First-principles data

compound; symmetry; system; theory; remark; result
Mg4Ag2In; R-3m; -; DFT (r2SCAN); metallic, and in good metals electrons carry most of the heat; "bulk over shear modulus 2.77; longitudinal sound speed 3.94 km/s; transverse sound speed 1.94 km/s; mean sound speed 2.18 km/s; Debye temperature 236 K; minimum lattice thermal conductivity 0.57 W/(m K)"
MgSn2O5; Cmcm; Sn on Mg's site, in the growth that favours it most; r2SCAN with HSE06 band edges; further charges may be stable; formation energy with Fermi level at valence band top (charge +2) -5.12 eV
Bi3AsTe6; R3m; -; r2SCAN+rVV10 shifted to the HSE06 gap; -; "refractive index at 589 nm (across c) 6.41; refractive index at 589 nm (along c) 7.80"
Si28.4Al7.6O55.7N8.3 glass; -; -; r2SCAN+rVV10; "a learned potential made the glass; the cells have voids"; "Cahill-Pohl minimum thermal conductivity at 300 K 1.2 W/(m K); Cahill-Pohl minimum thermal conductivity at high temperature 1.4 W/(m K); longitudinal speed of sound 6.82 km/s; transverse speed of sound 3.93 km/s"
Pd3Bi; Pmma; (100) surface plane, d_slab = 16.4 Å; DFT (r2SCAN); -; density of states within about 0.2 eV of the Fermi level 0.476 states/eV per atom
Ba3SrSn2O8; Cm; -; rigid-ion Morse (force field); doubtful; volume 16 Å³/atom
Ca3Ni2Zn9; Immm; -; DFT (r2SCAN); -; "permittivity at 633 nm (ε1) -9.8; permittivity at 633 nm (ε2) 16"
Hf2ZrCrN4; Pmmm; -; PET-OMat-S (machine-learned potential); -; bulk modulus 253 GPa
NbMnPtAl; F-43m; -; hybrid DFT (HSE06); -; energy of formation -0.4 eV/atom
CuAu-I ordered InGaAs2; P-4m2; Ce on In's site, in the growth that favours it most; r2SCAN+rVV10 with HSE06 band edges; -; "formation energy with Fermi level at valence band top (charge +2) 3.06 eV; formation energy with Fermi level at valence band top (charge +1) 2.39 eV; formation energy with Fermi level at valence band top (charge 0) 2.45 eV"
double perovskite Ca2ScSbO6; -; electrons; HSE06 with spin–orbit coupling; -; highest power factor over relaxation time (with a coefficient of at least 100 microvolt per K, 300 K) 8.3 ×10¹⁰ W/(m K² s)
Ca4Al3Si; Pmm2; -; DFT (r2SCAN); -; "colour CIELAB (L*) 75; colour CIELAB (a*) 7; colour CIELAB (b*) 7; colour CIELAB (C*) 10"